DFT results

Task: estimate the r2SCAN meta-GGA result for the (110) surface of Co3Ga2Al (P4/mmm) (ending in Co3Ga2Al over Co3Ga2Al).
Answer: E_surf 1.81 J/m²

Task: estimate the r2SCAN+U result for SrVF6 (P-1).
Answer: nearest-neighbour bond length d(V–F) 1.81 Å and nearest-neighbour bond length d(Sr–F) 2.64 Å

Task: estimate the r2SCAN meta-GGA result for a Sb-on-Se substitution in Bi2 K2 Sc2 Se1 (I4/mmm, no. 139) (sublattice concentration 1/5).
Answer: N(E) within ~0.4 eV of EF 0.259 states/eV per atom

Q: What does r2SCAN+rVV10 give for Fr1 Po2 Sc1 (P6_3/mmc, no. 194)?
A: The mean atomic volume is 38.8 Å³ per atom.

Q: What does r2SCAN, from the optical spectrum give for Sc5Hf2N7 (C2/m)?
A: The intraband plasma frequency is 5.21 eV.

Q: What does r2SCAN meta-GGA give for an In2 O6 U1(10-10) slab (P321, no. 150)?
A: The E_surf is 1.09 J/m².

Task: estimate the HSE06 hybrid DFT result for Li2BiSbTe4 (P2/m).
Answer: computed Eg^dir 1.32 eV, computed electronic band gap Eg with SOC included 0.59 eV and computed smallest direct gap including spin–orbit coupling (SOC) 0.59 eV

Q: What does r2SCAN + SOC give for Bi1 I1 Se2 Sr4 (P2/m, no. 10)?
A: The SOC-induced valence-band spin splitting is 0.00 meV, the valence-band spin-splitting constant is 0.00 eV Å, the spin-orbit-induced spin splitting in the conduction band is 0.00 meV and the coefficient α of the linear-in-k spin splitting in the conduction band is 0.00 eV Å.

Q: What does PBEsol+DMFT give for V4Si2CN (P-3m1)?
A: The largest persistent d-electron local moment in the paramagnet is 0.236 μB, the largest instantaneous d-shell magnetic moment is 1.829 μB and the ratio of the quasiparticle effective mass to the band mass is 1.264.

Q: What does r2SCAN+U+rVV10 give for Br8 Ca1 Cs1 Mn2 (P-3, no. 147)?
A: The magnetization is 0.27 T and the spin polarization at the Fermi level is 100 %.

Task: estimate the DFT (PBEsol) result for Ge3 Ni1 Sr1 (Fmm2, no. 42).
Answer: N(E) within ~0.4 eV of EF 0.330 states/eV per atom and highest phonon frequency at q = 0 for the cell used in the calculation 250.6 cm^-1

Task: estimate the Boltzmann equation in r2SCAN+rVV10 result for Cd1 Mg3 Po4 (P-43m, no. 215) (temperature: 300).
Answer: mean κ_lat at T = 300 K obtained by solving the phonon Boltzmann equation with r2SCAN force constants 3.43 W/(m·K), smallest principal value of the lattice thermal conductivity tensor at 300 K from the Boltzmann transport equation with r²SCAN 3.43 W/(m·K), κph anisotropy ratio (max/min, 300 K, r2SCAN-BTE) 1.00, average frequency-normalised phonon broadening at 300 K from r2SCAN including dispersion interactions 1.9 % and wave-like tunneling fraction of the lattice thermal conductivity at 300 K from the Boltzmann transport equation with r2SCAN 2.41 %